r2SCAN and r2SCAN+rVV10 predicts that Sr2ZnSbN in P21/m has a highest polar longitudinal frequency of 657 cm-1.